Calculated properties

formula; symmetry; functional; result
monoclinic PdPt3Te8 (palladium platinum telluride); C2/m, #12; r2SCAN+rVV10; "bare conduction-electron plasma energy E_p 3.95 eV; minimum principal-axis bare plasma energy ħω_p,min 3.63 eV; lowest plasmon energy 19.01 eV; plasmonic figure of merit −ε′/ε″ at 633 nm 0.29; absorptance averaged over the solar spectrum in the opaque limit 35 %; luminous transmittance of a 10 nm thick film 17 %"
tetragonal SmNi2Ge2 (samarium nickel germanide); I4/mmm, #139; DFT (r2SCAN); "bare conduction-electron plasma energy E_p 4.88 eV; minimum principal-axis bare plasma energy ħω_p,min 4.42 eV; lowest plasmon energy 15.82 eV; absorptance averaged over the solar spectrum in the opaque limit 46 %; luminous transmittance of a 10 nm thick film 41 %; width of the hyperbolic region 0.00 eV"
cubic Ti7SiN8; Fm-3m, #225; DFT (r2SCAN); "bare conduction-electron plasma energy E_p 5.37 eV; lowest plasmon energy 13.72 eV; plasmonic figure of merit −ε′/ε″ at 633 nm 1.5; absorptance averaged over the solar spectrum in the opaque limit 30 %; luminous transmittance of a 10 nm thick film 55 %; mean ε2 over 800–2500 nm (interband only, no Drude term) 28"
tetragonal Fe6GaSi (iron gallium silicide); P4/mmm, #123; DFT (r2SCAN); "bare conduction-electron plasma energy E_p 3.99 eV; minimum principal-axis bare plasma energy ħω_p,min 3.93 eV; lowest plasmon energy 19.32 eV; plasmonic figure of merit −ε′/ε″ at 633 nm 0.39; absorptance averaged over the solar spectrum in the opaque limit 37 %; luminous transmittance of a 10 nm thick film 20 %"